In the lab, BaO (Fm-3m) shows a linear thermal expansion coefficient of 12.8 10⁻⁶/K, a Grüneisen parameter of 1.56, a heat capacity of 47.45 J/(mol K) (298 K) and a standard entropy of 70.4 J/(mol K) (298 K). rock-salt BaO [Fm-3m] was studied in PBEsol, where its linear CTE α_avg (300 K) equals 15.27 ×10⁻⁶ K⁻¹, its Grüneisen parameter at 300 K equals 1.918, its CP(T = 300 K) equals 48.24 J/(mol K) and its entropy at 298.15 K equals 72.48 J/(mol K).